| compound | space group | functional | mean atomic volume [Å³/atom] |
|---|---|---|---|
| Bi2TeI | R-3m | r2SCAN+rVV10 | 38.2 |